{"compound": "Rb2PbO3", "space_group": "Cmc21", "method": "optPBE-vdW", "unit-cell volume [Å³]": 509.0, "number of formula units Z": 4, "volume per atom [Å³]": 21.21}
{"compound": "LaCoGeSi2", "space_group": "I4mm", "method": "r2SCAN meta-GGA", "unit-cell volume (Z = 2) [Å³]": 173.3}
{"compound": "MgZn3O4", "space_group": "Pm", "method": "SevenNet-0 (machine-learned potential)", "unit-cell volume [Å³]": 98.91, "number of atoms in the cell": 8}
{"compound": "C11H21N3", "space_group": "Cc", "method": "r²SCAN+rVV10", "unit-cell volume (Z = 4) [Å³]": 1093}
{"compound": "LaAuSn", "space_group": "P63mc", "method": "SevenNet-l3i5 (machine-learned potential)", "unit-cell volume (6 atoms) [Å³]": 159.9}
{"compound": "TaVC2", "space_group": "R-3m", "method": "PET-OMat-S (machine-learned potential)", "unit-cell volume (hexagonal axes) [Å³]": 122.3, "number of atoms in the cell": 12, "volume per atom [Å³]": 10.19}
{"compound": "Y5CuAl4", "space_group": "P4/mmm", "method": "r2SCAN meta-GGA", "unit-cell volume (10 atoms) [Å³]": 229.5, "volume per atom [Å³]": 22.95}
{"compound": "NbW5Ga2", "space_group": "P-4m2", "method": "r2SCAN meta-GGA", "unit-cell volume (Z = 1) [Å³]": 124.8, "volume per atom [Å³]": 15.61}